First-principles data

sodium zinc antimonide in #129 by SevenNet-0 (machine-learned potential) → conventional cell volume 153.3 Å³, number of atoms in the cell 6
NiGeSi2P4 in #121 by r2SCAN meta-GGA → conventional cell volume (16 atoms) 284.8 Å³
lithium titanium vanadium oxide (Li2TiVO4) in #119 by r2SCAN meta-GGA → conventional cell volume (Z = 2) 137.1 Å³, volume per atom 8.570 Å³
cubic rubidium cadmium trifluoride in #221 by DFT-LDA → conventional cell volume 81.09 Å³, number of formula units Z 1
TiTa4Mo intermetallic in #12 by PET-OMat-S (machine-learned potential) → conventional cell volume (12 atoms) 211.3 Å³, volume per atom 17.60 Å³
GeSSe in #156 by r2SCAN+rVV10 → conventional cell volume (Z = 3) 192.4 Å³
rock salt rubidium fluoride in #225 by r2SCAN meta-GGA → conventional cell volume (Z = 4) 179.0 Å³
Sc3CoZn2 intermetallic in #123 by r2SCAN meta-GGA → conventional cell volume (Z = 1) 105.3 Å³
C18H12AgS12 in #2 by HSE06+D3(BJ) → conventional cell volume (43 atoms) 536.5 Å³
Zn2PdNi intermetallic in #123 by vdW-DF2 → conventional cell volume (4 atoms) 58.79 Å³
AgCd2GaSe4 in Pm by MS-PBEl → conventional cell volume (8 atoms) 222.0 Å³, volume per atom 27.75 Å³
Li3Sn intermetallic in #225 by r2SCAN meta-GGA → conventional cell volume (16 atoms) 283.2 Å³, volume per atom 17.70 Å³
Zr6Ni2ON in #12 by HSE06 hybrid DFT → conventional cell volume (Z = 2) 319.3 Å³
ordered Ti0.5Zr0.5O2 in #65 by PW91 → conventional cell volume 142.3 Å³, number of atoms in the cell 12
platinum lithium silver antimonide (PtLiAgSb) in #216 by SevenNet-0 (machine-learned potential) → conventional cell volume (Z = 4) 280.4 Å³
Ba4Cr3Ni5As8 in C2 by r2SCAN meta-GGA → conventional cell volume (40 atoms) 831.6 Å³
PtNi3Al4 intermetallic in #146 by PW91 → conventional cell volume (hexagonal axes, 24 atoms) 313.7 Å³
AgCuSF6 in #1 by r2SCAN+rVV10 → conventional cell volume 960.5 Å³, number of formula units Z 8
FePdPt2 in P4/mmm by DFT (PBEsol) → conventional cell volume (Z = 1) 57.14 Å³, volume per atom 14.29 Å³
strontium platinum phosphide (SrPtP) in #187 by HSE06 hybrid DFT → conventional cell volume 65.72 Å³, number of atoms in the cell 3
Ta2Mo3Co3 intermetallic in #38 by DFT (PBE) → conventional cell volume (Z = 2) 232.9 Å³
gamma′-AlNi3 in Pm-3m by EAM (force field) → conventional cell volume 44.11 Å³, number of formula units Z 1, volume per atom 11.03 Å³
copper cadmium aluminum sulfide (CuCdAlS3) in #8 by r2SCAN meta-GGA → conventional cell volume 245.5 Å³, number of formula units Z 2
TiVWNbO8 in #47 by SevenNet-l3i5 (machine-learned potential) (remark: doubtful: it relaxed to a cell whose proportions differ from the given one's by over 8%) → conventional cell volume 138.7 Å³, number of formula units Z 1